Simulation summary

Compound	Space group	Functional	Result
Cu₂ScTe₃	P2₁/m	r²SCAN+rVV10	free-carrier plasma energy without interband screening 2.49 eV; minimum unscreened ħω_p over polarizations 1.38 eV; first (lowest) plasmon energy 16.04 eV; fraction of incident sunlight absorbed by an opaque specimen 67 %; visible light transmittance of a 10 nm film 53 %; spectral width of the hyperbolic regime 0.03 eV
Hf4SnC2Te	P-6m2	r2SCAN meta-GGA	free-carrier plasma energy without interband screening 4.36 eV; minimum unscreened ħω_p over polarizations 2.13 eV; first (lowest) plasmon energy 18.90 eV; quasi-static Q_LSPR (−ε1/ε2) at 633 nm 0.03; fraction of incident sunlight absorbed by an opaque specimen 46 %; visible light transmittance of a 10 nm film 34 %
rock-salt TmS	-	r2SCAN meta-GGA	free-carrier plasma energy without interband screening 7.35 eV; first (lowest) plasmon energy 3.28 eV; width of the transparency window above the plasmon 0.00 eV; quasi-static Q_LSPR (−ε1/ε2) at 633 nm 4.7; fraction of incident sunlight absorbed by an opaque specimen 17 %; visible light transmittance of a 10 nm film 73 %
Y₂Pd₄Pt₂B	I4/mmm	r2SCAN meta-GGA	free-carrier plasma energy without interband screening 3.21 eV; minimum unscreened ħω_p over polarizations 2.74 eV; first (lowest) plasmon energy 12.00 eV; fraction of incident sunlight absorbed by an opaque specimen 45 %; visible light transmittance of a 10 nm film 20 %; spectral width of the hyperbolic regime 0.00 eV
Mg₂Ir₂Ge	C2/c	r2SCAN meta-GGA	free-carrier plasma energy without interband screening 1.82 eV; minimum unscreened ħω_p over polarizations 1.37 eV; first (lowest) plasmon energy 17.81 eV; fraction of incident sunlight absorbed by an opaque specimen 49 %; visible light transmittance of a 10 nm film 29 %; spectral width of the hyperbolic regime 0.00 eV
U2Ru2Sn	P4/mbm	r2SCAN meta-GGA	free-carrier plasma energy without interband screening 2.79 eV; minimum unscreened ħω_p over polarizations 2.68 eV; first (lowest) plasmon energy 16.01 eV; fraction of incident sunlight absorbed by an opaque specimen 38 %; visible light transmittance of a 10 nm film 14 %; spectral width of the hyperbolic regime 0.00 eV
Ca₄Hg₃Sb	I4/mmm	r2SCAN meta-GGA	free-carrier plasma energy without interband screening 3.77 eV; first (lowest) plasmon energy 9.31 eV; quasi-static Q_LSPR (−ε1/ε2) at 633 nm 0.68; fraction of incident sunlight absorbed by an opaque specimen 39 %; visible light transmittance of a 10 nm film 34 %; spectral width of the hyperbolic regime 0.00 eV
CoRuZnGa	I4̄m2	r2SCAN meta-GGA	free-carrier plasma energy without interband screening 4.50 eV; minimum unscreened ħω_p over polarizations 4.25 eV; first (lowest) plasmon energy 18.63 eV; quasi-static Q_LSPR (−ε1/ε2) at 633 nm 0.30; fraction of incident sunlight absorbed by an opaque specimen 41 %; visible light transmittance of a 10 nm film 28 %
Ca₄Au₃	R3̄m	r2SCAN meta-GGA	free-carrier plasma energy without interband screening 3.51 eV; minimum unscreened ħω_p over polarizations 3.36 eV; first (lowest) plasmon energy 10.47 eV; quasi-static Q_LSPR (−ε1/ε2) at 633 nm 1.9; fraction of incident sunlight absorbed by an opaque specimen 31 %; visible light transmittance of a 10 nm film 60 %
La₂Pd₃Al₄Sn	P4̄m2	r2SCAN meta-GGA	free-carrier plasma energy without interband screening 3.89 eV; minimum unscreened ħω_p over polarizations 2.50 eV; first (lowest) plasmon energy 13.16 eV; quasi-static Q_LSPR (−ε1/ε2) at 633 nm 0.01; fraction of incident sunlight absorbed by an opaque specimen 42 %; visible light transmittance of a 10 nm film 25 %
Ta3NbGa2C2	P3m1	r2SCAN meta-GGA	free-carrier plasma energy without interband screening 4.84 eV; minimum unscreened ħω_p over polarizations 2.82 eV; first (lowest) plasmon energy 21.01 eV; fraction of incident sunlight absorbed by an opaque specimen 46 %; visible light transmittance of a 10 nm film 26 %; spectral width of the hyperbolic regime 0.00 eV
Zr₅Te₄	I4/m	r2SCAN meta-GGA	free-carrier plasma energy without interband screening 2.49 eV; minimum unscreened ħω_p over polarizations 2.39 eV; first (lowest) plasmon energy 18.21 eV; quasi-static Q_LSPR (−ε1/ε2) at 633 nm 0.07; fraction of incident sunlight absorbed by an opaque specimen 50 %; visible light transmittance of a 10 nm film 41 %
CaPt4Al6	P-6m2	r2SCAN meta-GGA	free-carrier plasma energy without interband screening 5.02 eV; minimum unscreened ħω_p over polarizations 3.99 eV; first (lowest) plasmon energy 17.66 eV; quasi-static Q_LSPR (−ε1/ε2) at 633 nm 0.95; fraction of incident sunlight absorbed by an opaque specimen 32 %; visible light transmittance of a 10 nm film 38 %
HfTiRhIr	F4̄3m	r2SCAN meta-GGA	free-carrier plasma energy without interband screening 5.72 eV; first (lowest) plasmon energy 13.14 eV; fraction of incident sunlight absorbed by an opaque specimen 42 %; visible light transmittance of a 10 nm film 43 %; mean imaginary part of the interband dielectric function from 800 to 2500 nm 30
BiIn₃Te₄	Immm	r²SCAN+rVV10	free-carrier plasma energy without interband screening 4.97 eV; minimum unscreened ħω_p over polarizations 4.77 eV; fraction of incident sunlight absorbed by an opaque specimen 38 %; visible light transmittance of a 10 nm film 21 %; mean imaginary part of the interband dielectric function from 800 to 2500 nm 26
Ni₂HfAl	P6₃/mmc	r2SCAN meta-GGA	free-carrier plasma energy without interband screening 4.50 eV; minimum unscreened ħω_p over polarizations 3.69 eV; first (lowest) plasmon energy 16.33 eV; fraction of incident sunlight absorbed by an opaque specimen 48 %; visible light transmittance of a 10 nm film 33 %; spectral width of the hyperbolic regime 0.00 eV